Simulation summary

* Rb2UTaO6 (Fm-3m): r²SCAN+U formation energy -3.04 eV/atom
* MgPb4S5 (R-3m): PET-MAD-S 1.6 (machine-learned potential) formation energy -0.87 eV/atom
* Hf2Sb (I4/mmm): r2SCAN meta-GGA formation energy -0.46 eV/atom
* Tl3CeAc2Se6 (C2/m): r²SCAN+rVV10 formation energy -1.62 eV/atom